Q: What does CAM-B3LYP give for Ac4Se2TeSH4 [C2/m] (remark: doubtful: it includes the strain energy of another functional's geometry)?
A: The energy relative to the composition-weighted average of Ac₂SeTeH₂ and Ac₂SeSH₂ in their P3̄m1 forms is -4.701 meV atom⁻¹.